{"compound": "trigonal Ca2 Se3 Sn1", "space_group": "P-3m1, trigonal", "method": "DFT-r2SCAN", "volume of the conventional unit cell (6 atoms) [Å³]": 161.0}
{"compound": "orthorhombic Ge2 La1 N1 Ru2", "space_group": "Fmmm, orthorhombic", "method": "HISS+SOC", "volume of the conventional unit cell (Z = 4) [Å³]": 409.3, "volume per atom [Å³]": 17.05}
{"compound": "Fe7Pd", "space_group": "Im-3m", "method": "DFT (LDA)", "volume of the conventional unit cell (Z = 2) [Å³]": 179.1}
{"compound": "Sc4Al3", "space_group": "P6/mmm", "method": "DFT-PBEsol", "volume of the conventional unit cell (Z = 1) [Å³]": 138.2, "volume per atom [Å³]": 19.75}
{"compound": "orthorhombic Ir5 Sc2 Si3", "space_group": "Cmc21, orthorhombic", "method": "DFT-r2SCAN", "volume of the conventional unit cell [Å³]": 595.6, "number of formula units Z": 4}
{"compound": "monoclinic Ta2 Te3", "space_group": "C2/m, monoclinic", "method": "DFT-r2SCAN", "volume of the conventional unit cell (20 atoms) [Å³]": 553.4}
{"compound": "monoclinic Cu4 Ge1 Mg2 S8 Si1", "space_group": "Pm, monoclinic", "method": "DFT-HSE06", "volume of the conventional unit cell [Å³]": 308.6, "number of formula units Z": 1}
{"compound": "21R-silicon carbide", "method": "DFT-PBE", "volume of the conventional unit cell (hexagonal axes, 42 atoms) [Å³]": 440.9}
{"compound": "rhombohedral Al1 Ge2 In1 Se2", "space_group": "R3m, rhombohedral", "method": "r2SCAN+rVV10", "volume of the conventional unit cell (hexagonal axes) [Å³]": 461.7, "number of formula units Z": 3, "volume per atom [Å³]": 25.65}
{"compound": "trigonal Au2 Ca1 Sn2 Sr1", "space_group": "P-3m1, trigonal", "method": "DFT-r2SCAN", "volume of the conventional unit cell [Å³]": 153.1, "number of atoms in the cell": 6}
{"compound": "wurtzite InN", "space_group": "P63mc", "method": "rev-vdW-DF2", "volume of the conventional unit cell [Å³]": 63.33, "number of formula units Z": 2}
{"compound": "monoclinic Ca1 Mg2 S3", "space_group": "C2/m, monoclinic", "method": "DFT-PBEsol", "volume of the conventional unit cell (Z = 4) [Å³]": 456.7}
{"compound": "tetragonal Al2 Se1 Sn1", "space_group": "I-42d, tetragonal", "method": "TM", "volume of the conventional unit cell (16 atoms) [Å³]": 420.8, "volume per atom [Å³]": 26.30}
{"compound": "orthorhombic Cd1 Pd2 Si1", "space_group": "Cmcm, orthorhombic", "method": "DFT-r2SCAN", "volume of the conventional unit cell [Å³]": 253.4, "number of atoms in the cell": 16}
{"compound": "tetragonal Al2 Hf3", "space_group": "P42/mnm, tetragonal", "method": "DFT-PBEsol", "volume of the conventional unit cell [Å³]": 384.0, "number of atoms in the cell": 20}
{"compound": "PtRh", "space_group": "R-3m", "method": "PET-OMat-S (machine-learned potential)", "volume of the conventional unit cell (hexagonal axes, 6 atoms) [Å³]": 88.95, "volume per atom [Å³]": 14.83}
{"compound": "tetragonal Nb6 Pd1 W1", "space_group": "I4/mmm, tetragonal", "method": "DFT-r2SCAN", "volume of the conventional unit cell (16 atoms) [Å³]": 277.6}
{"compound": "Hg4SeTe3", "space_group": "Fmm2", "method": "PBE+D3(BJ)", "volume of the conventional unit cell [Å³]": 1047, "number of atoms in the cell": 32}
{"compound": "tetragonal C2 Si1 Sn1", "space_group": "P-4m2, tetragonal", "method": "DFT (LDA)", "volume of the conventional unit cell [Å³]": 50.40, "number of formula units Z": 1, "volume per atom [Å³]": 12.60}
{"compound": "orthorhombic Ge1 O4 Ti1", "space_group": "Cmmm, orthorhombic", "method": "DFT-r2SCAN", "volume of the conventional unit cell (12 atoms) [Å³]": 118.6, "volume per atom [Å³]": 9.884}
{"compound": "Ti4Ru5Si", "space_group": "P4/mmm", "method": "DFT-r2SCAN", "volume of the conventional unit cell [Å³]": 139.8, "number of formula units Z": 1}
{"compound": "orthorhombic N4 Ta1 Ti1 Zr2", "space_group": "Pmm2, orthorhombic", "method": "DFT-r2SCAN", "volume of the conventional unit cell (8 atoms) [Å³]": 88.48}
{"compound": "hexagonal Al1 C3 Fe2 Ti2", "space_group": "P63/mmc, hexagonal", "method": "DFT-r2SCAN", "volume of the conventional unit cell (16 atoms) [Å³]": 167.2}
{"compound": "tetragonal Ge2 La1 Ru2", "space_group": "I4/mmm, tetragonal", "method": "DFT-PBEsol", "volume of the conventional unit cell [Å³]": 183.1, "number of atoms in the cell": 10, "volume per atom [Å³]": 18.31}